Calculated properties

* Zn2Ru2LaC [P4/mmm]: r2SCAN energy above the hull (EAH) 0.0 meV/atom, cohesive energy 4.84 eV atom⁻¹, total DOS at the Fermi energy 0.46 per eV per atom, γ_bare 6.54 mJ/(mol K²), volumetric mass density 8.47 g/cm^3
* CrZnMg6O8 [P4/mmm]: r2SCAN+U energy above the hull (EAH) 111 meV/atom, total DOS at the Fermi energy 0.06 per eV per atom, γ_bare 2.2 mJ/(mol K²), volumetric mass density 4.26 g/cm^3
* YTi2Ir2 [I4/mmm]: r2SCAN energy above the hull (EAH) 0.0 meV/atom, cohesive energy 6.45 eV atom⁻¹, total DOS at the Fermi energy 0.93 per eV per atom, γ_bare 10.95 mJ/(mol K²), volumetric mass density 9.85 g/cm^3, formation energy with SOC -0.908 eV atom⁻¹
* YZr2InN [P4/mmm]: r2SCAN energy above the hull (EAH) 99 meV/atom, cohesive energy 5.54 eV atom⁻¹, total DOS at the Fermi energy 0.72 per eV per atom, γ_bare 8.50 mJ/(mol K²), volumetric mass density 6.81 g/cm^3
* ordered YGa0.5Al0.5 [Fm-3m]: r2SCAN energy above the hull (EAH) 98 meV/atom, cohesive energy 4.20 eV atom⁻¹, total DOS at the Fermi energy 0.37 per eV per atom, γ_bare 1.72 mJ/(mol K²), volumetric mass density 4.94 g/cm^3
* Y2ZrPd3Al3 [Amm2]: r2SCAN energy above the hull (EAH) 26 meV/atom, cohesive energy 4.96 eV atom⁻¹, total DOS at the Fermi energy 0.63 per eV per atom, γ_bare 13.32 mJ/(mol K²), volumetric mass density 6.45 g/cm^3
* AlFe2Ba3O9 [P-3m1]: r2SCAN+U energy above the hull (EAH) 118 meV/atom, total DOS at the Fermi energy 0.40 per eV per atom, γ_bare 14.2 mJ/(mol K²), volumetric mass density 6.24 g/cm^3
* Zr3N2 [R-3c]: r2SCAN energy above the hull (EAH) 31 meV/atom, cohesive energy 6.91 eV atom⁻¹, total DOS at the Fermi energy 0.38 per eV per atom, γ_bare 4.50 mJ/(mol K²), volumetric mass density 6.93 g/cm^3